DFT results

According to rev-vdW-DF2, TaGe [R-3m] has a conventional cell volume (hexagonal axes, Z = 6) of 233.8 Å³.

According to r²SCAN+rVV10, Ba2AuP [Fm-3m] has a cell volume of 478.6 Å³ and a number of atoms in the cell of 16.

At the PBEsol level, Rb2NaInCl4 [P2/m] shows a unit-cell volume (8 atoms) of 246.1 Å³.

According to r2SCAN, Sc6Pd6CuAl16 [Fm-3m] has a volume of the conventional unit cell of 1901 Å³ and a number of formula units Z of 4.

According to r2SCAN, Y11Rh4In9 [Cmmm] has a cell volume V of 1165 Å³, a number of atoms in the cell of 48 and a volume per atom of 24.28 Å³.

At the PBE+D3(BJ) level, Ba2LaSbO6 [C2/m] shows a volume of the conventional unit cell of 329.9 Å³ and a number of formula units Z of 2.

At the r2SCAN level, Ta6MoW4Co [Imm2] shows a conventional cell volume of 392.9 Å³ and a number of formula units Z of 2.

According to PBEsol, Nb5Co3 [Im-3m] has a unit cell volume (16 atoms) of 237.9 Å³ and a volume per atom of 14.87 Å³.

At the rev-vdW-DF2 level, 1T-NbS2 [P-3m1] shows a unit cell volume (Z = 1) of 56.73 Å³ and a volume per atom of 18.91 Å³.

According to LDA, CsPbI2Br [P4/mmm] has a volume of the conventional unit cell (Z = 1) of 220.4 Å³.

At the optPBE-vdW level, NbCr2C2N [Amm2] shows a unit cell volume of 112.4 Å³ and a number of formula units Z of 2.

According to r2SCAN, NiPdAu2Sb8 [I4/mmm] has a volume of the conventional unit cell (Z = 2) of 593.5 Å³.

According to r2SCAN, Pd6CdZn [P4/mmm] has a conventional cell volume of 121.7 Å³ and a number of formula units Z of 1.

According to r2SCAN, Ca2Ni3Ru3B4 [Cmmm] has a unit-cell volume (24 atoms) of 289.9 Å³.

According to mBEEF, Sc6CoSe2 [P-62m] has a unit cell volume of 177.3 Å³ and a number of formula units Z of 1.

According to PBE, Zr3Mo3Bi2 [R32] has a unit cell volume (hexagonal axes) of 477.7 Å³ and a number of atoms in the cell of 24.

According to r2SCAN, SrSi2 [P6/mmm] has a volume of the conventional unit cell (Z = 1) of 68.28 Å³ and a volume per atom of 22.76 Å³.

At the r²SCAN+rVV10 level, CaAuScTe3 [P21/m] shows a unit cell volume of 327.4 Å³, a number of atoms in the cell of 12 and a volume per atom of 27.28 Å³.

According to PBEsol, YCd [Pm-3m] has a cell volume V of 50.27 Å³ and a number of atoms in the cell of 2.

According to r2SCAN, La5RuGe2 [Pbam] has a unit cell volume (16 atoms) of 462.2 Å³.

At the HISS level, Cr2Co5Ir [I4/mmm] (remark: doubtful: the cell isn't fully relaxed) shows a volume of the conventional unit cell of 212.5 Å³ and a number of formula units Z of 2.

According to PBEsol, Ca2Ni [I4/mcm] has a volume of the unit cell (12 atoms) of 297.3 Å³.

According to PET-OMAD-S (machine-learned potential), AlSe [I4/mcm] has a unit cell volume (Z = 8) of 353.2 Å³.

According to PBEsol, ordered BaZr0.5Ti0.5O3 [Fm-3m] has a unit-cell volume (40 atoms) of 543.9 Å³.